Computed values

Br6CaCsY (P-31c, trigonal) was studied in r²SCAN, where its r2SCAN gap without SOC equals 5.11 eV.
Within r²SCAN, rankinite (Ca3O7Si2) is found to have a r2SCAN gap without SOC of 5.09 eV.
CdCs2O6Se2 (R-3m, rhombohedral) was studied in r²SCAN, where its r2SCAN gap without SOC equals 4.36 eV.
Cu2S4SiSr (I222, orthorhombic) was studied in r²SCAN, where its r2SCAN gap without SOC equals 1.13 eV. In the lab, Cu2S4SiSr (trigonal) shows a band gap of 3.4 eV.
AsGaO6Zn2 (C2/c, monoclinic) was studied in r²SCAN, where its r2SCAN gap without SOC equals 2.67 eV.
Within r²SCAN, Ni2RaS4 (P21/m, monoclinic) is found to have a r2SCAN gap without SOC of 0.81 eV.
PbSnF6 (R-3) was studied in r²SCAN, where its r2SCAN gap without SOC equals 5.04 eV.
Within r²SCAN, Cs3Tl3PbBr8 (R-3m) is found to have a r2SCAN gap without SOC of 3.51 eV.
Within r²SCAN, C14H20N2O4 (C2/c, monoclinic) is found to have a r2SCAN gap without SOC of 3.32 eV.
AlInO3 (Pnma, orthorhombic) was studied in r²SCAN, where its r2SCAN gap without SOC equals 3.21 eV.
C19H16O (Cc, monoclinic) was studied in r²SCAN, where its r2SCAN gap without SOC equals 2.41 eV.
B4CaS7 (Pmn21, orthorhombic) was studied in r²SCAN, where its r2SCAN gap without SOC equals 3.09 eV.
Within r²SCAN, HfSe3Sn (Pnma, orthorhombic) is found to have a r2SCAN gap without SOC of 1.03 eV.
BiIn3O8Sr2 (R3m, rhombohedral) was studied in r²SCAN, where its r2SCAN gap without SOC equals 2.84 eV.
Within r²SCAN, ordered Hg0.25Zn0.75CO3 (R32, rhombohedral) is found to have a r2SCAN gap without SOC of 2.58 eV.
FPS2 (Pnna, orthorhombic) was studied in r²SCAN, where its r2SCAN gap without SOC equals 2.13 eV.